Formula & Symmetry & Method & Result \\
\hline
YSiF$_7$ & #14 & r2SCAN & Bader volume averaged over Y sites 11.7 Å³; Bader volume averaged over Si sites 2.3 Å³; Bader volume averaged over F sites 13.3 Å³ \\
BiGaPd$_2$Ti$_2$ & #122 & r2SCAN & Bader volume averaged over Ti sites 11.8 Å³; Bader volume averaged over Pd sites 23.0 Å³; Bader volume averaged over Ga sites 18.2 Å³; Bader volume averaged over Bi sites 27.6 Å³ \\
AuFe$_2$Cl$_6$ & #5 & r2SCAN+U+rVV10 & Bader volume averaged over Fe sites 12.4 Å³; Bader volume averaged over Au sites 25.7 Å³; Bader volume averaged over Cl sites 30.1 Å³ \\
TaPd2Pt5 & I4/mmm & r2SCAN & Bader volume averaged over Ta sites 11.3 Å³; Bader volume averaged over Pd sites 14.8 Å³; Bader volume averaged over Pt sites 16.5 Å³ \\